crystal	symmetry	method	result
GdCoB4	Pbam, orthorhombic	r2SCAN	stiffness matrix element C11 503 GPa; stiffness matrix element C12 74.6 GPa; stiffness matrix element C13 74.8 GPa; stiffness matrix element C22 498 GPa; stiffness matrix element C23 83.6 GPa; stiffness matrix element C33 338 GPa
LiMoO2	C2/m	r2SCAN+U	stiffness matrix element C44 44.2 GPa; stiffness matrix element C55 41.9 GPa; stiffness matrix element C66 45.8 GPa; stiffness matrix element C15 30.9 GPa; stiffness matrix element C25 -10.5 GPa; stiffness matrix element C35 8.9 GPa
La2Co3IrP4	P-4m2	r2SCAN	stiffness matrix element C11 265 GPa; stiffness matrix element C12 87.6 GPa; stiffness matrix element C13 104 GPa; stiffness matrix element C33 244 GPa; stiffness matrix element C44 110 GPa; stiffness matrix element C66 56.8 GPa
NiCO4	P21, monoclinic	r2SCAN+U	stiffness matrix element C46 -1.3 GPa
Ti5MnCo6	Cmmm, orthorhombic	r2SCAN	stiffness matrix element C44 100 GPa; stiffness matrix element C55 103 GPa; stiffness matrix element C66 82.9 GPa
Y2Pt4SnSi3	P-4m2, tetragonal	r2SCAN	stiffness matrix element C11 197 GPa; stiffness matrix element C12 92.4 GPa; stiffness matrix element C13 149 GPa; stiffness matrix element C33 200 GPa; stiffness matrix element C44 53.5 GPa; stiffness matrix element C66 18.5 GPa
SbSBr	Pnma, orthorhombic	r2SCAN+rVV10	stiffness matrix element C44 17.7 GPa; stiffness matrix element C55 14.5 GPa; stiffness matrix element C66 8.8 GPa
GaNbF6	P312, trigonal	r2SCAN	stiffness matrix element C11 12.0 GPa; stiffness matrix element C12 7.7 GPa; stiffness matrix element C13 13.1 GPa; stiffness matrix element C33 31.3 GPa; stiffness matrix element C44 7.9 GPa; stiffness matrix element C15 3.1 GPa
Sc2Al3	Fdd2, orthorhombic	r2SCAN	stiffness matrix element C11 176 GPa; stiffness matrix element C12 43.6 GPa; stiffness matrix element C13 38.9 GPa; stiffness matrix element C22 144 GPa; stiffness matrix element C23 51.9 GPa; stiffness matrix element C33 157 GPa
CaAgScS3	P21/m	r2SCAN	stiffness matrix element C11 96.8 GPa; stiffness matrix element C12 31.5 GPa; stiffness matrix element C13 47.7 GPa; stiffness matrix element C22 134 GPa; stiffness matrix element C23 45.6 GPa; stiffness matrix element C33 80.9 GPa
Li2CrO4·2H2O	P212121, orthorhombic	r2SCAN	stiffness matrix element C11 54.9 GPa; stiffness matrix element C12 26.4 GPa; stiffness matrix element C13 17.7 GPa; stiffness matrix element C22 65.9 GPa; stiffness matrix element C23 34.1 GPa; stiffness matrix element C33 75.4 GPa
orthorhombic AgSCN	Pnnm	r2SCAN	stiffness matrix element C44 3.1 GPa; stiffness matrix element C55 4.9 GPa; stiffness matrix element C66 10.2 GPa
Ba3Sr2CaS6	C2/m, monoclinic	r2SCAN+rVV10	stiffness matrix element C11 88.2 GPa; stiffness matrix element C12 27.5 GPa; stiffness matrix element C13 35.9 GPa; stiffness matrix element C22 88.1 GPa; stiffness matrix element C23 35.9 GPa; stiffness matrix element C33 84.4 GPa
Ba3TeS2	P-3m1	r2SCAN+rVV10	stiffness matrix element C11 70.0 GPa; stiffness matrix element C12 22.7 GPa; stiffness matrix element C13 30.4 GPa; stiffness matrix element C33 61.8 GPa; stiffness matrix element C44 32.7 GPa; stiffness matrix element C14 11.0 GPa
Nb2Mn3Sn	P63/mmc, hexagonal	r2SCAN	stiffness matrix element C11 235 GPa; stiffness matrix element C12 57.6 GPa; stiffness matrix element C13 64.6 GPa; stiffness matrix element C33 246 GPa; stiffness matrix element C44 73.0 GPa
Bi2V3(PO4)6	P1, triclinic	r2SCAN+U	stiffness matrix element C24 -5.3 GPa; stiffness matrix element C25 4.1 GPa; stiffness matrix element C26 -0.8 GPa; stiffness matrix element C34 1.7 GPa; stiffness matrix element C35 2.3 GPa; stiffness matrix element C36 1.4 GPa
CoSn(PO4)2	P21/m, monoclinic	r2SCAN+U	stiffness matrix element C11 114 GPa; stiffness matrix element C12 14.3 GPa; stiffness matrix element C13 30.1 GPa; stiffness matrix element C22 141 GPa; stiffness matrix element C23 3.4 GPa; stiffness matrix element C33 109 GPa
Ba3Se2S	C2/c, monoclinic	r2SCAN+rVV10	stiffness matrix element C46 11.8 GPa
C2H4AgN3S2	P21/c, monoclinic	r2SCAN+rVV10	stiffness matrix element C11 24.3 GPa; stiffness matrix element C12 24.2 GPa; stiffness matrix element C13 12.9 GPa; stiffness matrix element C22 29.4 GPa; stiffness matrix element C23 13.7 GPa; stiffness matrix element C33 38.5 GPa
YFe6Ge6	Cmcm	r2SCAN	stiffness matrix element C11 323 GPa; stiffness matrix element C12 60.0 GPa; stiffness matrix element C13 54.9 GPa; stiffness matrix element C22 237 GPa; stiffness matrix element C23 69.1 GPa; stiffness matrix element C33 238 GPa
Y3Si2O6Cl5	C2/m, monoclinic	r2SCAN	stiffness matrix element C11 140 GPa; stiffness matrix element C12 25.4 GPa; stiffness matrix element C13 53.0 GPa; stiffness matrix element C22 107 GPa; stiffness matrix element C23 12.0 GPa; stiffness matrix element C33 121 GPa
PrRh2B2C	I4/mmm	r2SCAN	stiffness matrix element C11 281 GPa; stiffness matrix element C12 185 GPa; stiffness matrix element C13 148 GPa; stiffness matrix element C33 313 GPa; stiffness matrix element C44 45.7 GPa; stiffness matrix element C66 147 GPa
C8H10N4OS2	P21, monoclinic	r2SCAN+rVV10	stiffness matrix element C11 16.3 GPa; stiffness matrix element C12 9.0 GPa; stiffness matrix element C13 10.4 GPa; stiffness matrix element C22 19.6 GPa; stiffness matrix element C23 10.7 GPa; stiffness matrix element C33 31.2 GPa
C7H5AlCl2O2	P-1, triclinic	r2SCAN+rVV10	stiffness matrix element C45 -1.5 GPa; stiffness matrix element C46 -0.3 GPa; stiffness matrix element C56 0.8 GPa
SbP3O9	Cc, monoclinic	r2SCAN	stiffness matrix element C46 10.4 GPa
Ca2Ga3Sn	Cm, monoclinic	r2SCAN	stiffness matrix element C46 -7.6 GPa
MgCd2ZnSe4	I-4, tetragonal	r2SCAN+rVV10 and r2SCAN	stiffness matrix element C11 70.2 GPa; stiffness matrix element C12 49.4 GPa; stiffness matrix element C13 49.4 GPa; stiffness matrix element C33 69.7 GPa; stiffness matrix element C44 25.7 GPa; stiffness matrix element C66 26.3 GPa
Sr3CrN4	Pbca, orthorhombic	r2SCAN	stiffness matrix element C44 20.4 GPa; stiffness matrix element C55 46.4 GPa; stiffness matrix element C66 35.2 GPa
BaCaMg2Ge2	P-3m1, trigonal	r2SCAN	stiffness matrix element C11 95.8 GPa; stiffness matrix element C12 24.9 GPa; stiffness matrix element C13 23.8 GPa; stiffness matrix element C33 56.7 GPa; stiffness matrix element C44 33.4 GPa; stiffness matrix element C14 4.1 GPa
Cu6Zn3Sn3Se4S8	Cm, monoclinic	r2SCAN	stiffness matrix element C11 128 GPa; stiffness matrix element C12 35.2 GPa; stiffness matrix element C13 59.6 GPa; stiffness matrix element C22 118 GPa; stiffness matrix element C23 60.0 GPa; stiffness matrix element C33 97.9 GPa
Zr2TiO6	P42/mnm	r2SCAN	stiffness matrix element C11 273 GPa; stiffness matrix element C12 187 GPa; stiffness matrix element C13 154 GPa; stiffness matrix element C33 478 GPa; stiffness matrix element C44 103 GPa; stiffness matrix element C66 210 GPa
NaHoNiWO6	P21	r2SCAN+U	stiffness matrix element C46 -0.5 GPa